Simulation summary

| crystal | symmetry | theory | result |
|---|---|---|---|
| ordered WS0.5Se1.5 | P-6m2 | GFN1-xTB (tight binding) | cell volume V (12 atoms) 220.0 Å³ |
| Sn2SSe | R-3m | GGA-PBEsol | unit cell volume (hexagonal axes) 299.9 Å³; number of formula units Z 3; volume per atom 24.99 Å³ |
| ScIn3S6 | I41/amd | r2SCAN+rVV10 | volume of the conventional unit cell (80 atoms) 1872 Å³ |
| DyNi12Tl3 | P4/mmm | GGA-PBE | unit-cell volume (Z = 1) 218.9 Å³ |